Computed values

| Crystal | Symmetry | Method | Result |
|---|---|---|---|
| BeLi2O2 | I-42d | r²SCAN | unit-cell volume 146.0 Å³; number of formula units Z 4 |
| Ni3Ti2 | I4/mmm | GGA-PBEsol | unit-cell volume 124.6 Å³; number of formula units Z 2 |
| Ir7Sn | Fm-3m | GFN1-xTB (tight binding) | unit-cell volume (32 atoms) 475.6 Å³ |
| BrLaP | C2/m | r2SCAN+rVV10 | unit-cell volume 349.3 Å³; number of formula units Z 4 |